First-principles data

r²SCAN run on hexagonal BN, (C(B)–Mg(B)) defect complex finished: ε(+/0) − Ev = 0.74 eV
HSE06 run on KNb3O8 (Cmcm, #63), Ni(Nb) defect finished: ε(-/2-) − Ev = 2.15 eV, Ec − ε(-/2-) = 1.97 eV
PBE0 run on ordered Hf0.5Zr0.5O2 (Pc, #7), (Al(Hf)–Ta(Hf)) defect complex, an ordered alloy (remark: some electrons of Al_Hf–Ta_Hf(-4) may be the host's own; Al_Hf–Ta_Hf(-4) may not be converged) finished: ε(2-/4-) − Ev = 5.63 eV
HSE06 run on amorphous ZnSnO (atomic ratio Zn:Sn:O = 20:20:60), Y(Sn) defect, mean over sites (remark: this method failed its lab check; a learned potential made the glass) finished: ε(0/-) − Ev = 0.96 eV, Ec − ε(0/-) = 1.54 eV
HSE06 run on Cd3BeTe4 (P-43m, #215), H(i) defect finished: ε(+/-) − Ev = 1.01 eV, Ec − ε(+/-) = 1.08 eV
HSE06 run on ordered ZnTe0.5Se0.5 (P-4m2, #115), V(Se) defect finished: ε(2+/0) − Ev = 1.07 eV, Ec − ε(2+/0) = 0.92 eV
DD-RSH-CAM run on CaP (P-62m, #189), Ge(P) defect, site 4h at 1/3 2/3 0.2 finished: ε(+/0) − Ev = 0.26 eV, Ec − ε(+/0) = 0.91 eV, ε(0/-) − Ev = 0.67 eV, Ec − ε(0/-) = 0.50 eV
HSE06 run on Cu2O (Pn-3m), Cl on O's site next to Mg on Cu's site (remark: Cl_O–Mg_Cu can rearrange into a lower defect) finished: ε(2+/+) − Ev = 0.70 eV, Ec − ε(2+/+) = 1.33 eV
DD-RSH-CAM run on Bi6MgO8(SO4)2 (C2, #5), V(O) defect, site 2b at 0 0.28 0.5 (remark: further charges may be stable) finished: ε(2+/0) − Ev = 3.32 eV, Ec − ε(2+/0) = 2.04 eV
r2SCAN with HSE06 band edges run on B-Ta2O5, Fe(Ta) defect finished: ε(2-/3-) − Ev = 3.82 eV, Ec − ε(2-/3-) = 0.87 eV
r2SCAN with HSE06 band edges run on Ba3Ti2O7 (Fmm2, #42), C(O) defect, site 16e at 0.24 0.09 0.27 finished: ε(-/2-) − Ev = 2.81 eV, Ec − ε(-/2-) = 1.06 eV
r²SCAN run on monoclinic HfO2, C(O) defect finished: ε(4+/3+) − Ev = 1.74 eV, ε(3+/+) − Ev = 2.06 eV, ε(+/2-) − Ev = 2.19 eV